{"formula": "AlAsSZn", "sg": "Pmm2", "xc": "r2SCAN meta-GGA", "volume of the conventional unit cell (4 atoms) [Å³]": 84.88}